First-principles data

Crystal & Symmetry & System & Method & Result \\
\hline
tetragonal Pd-Pt-Cu compound PdPtCu (103) surface & I4mm & - & RPBE & DFT-RPBE adsorption energy E$_{ads}$ of O 1.32 eV; RPBE adsorption energy of OH 0.60 eV; difference in adsorption energy (O minus OH) calculated with the RPBE functional 0.72 eV \\
Ta5Ni6Sn6 & Cm & (001) surface & RPBE & DFT-RPBE adsorption energy E$_{ads}$ of O -2.24 eV \\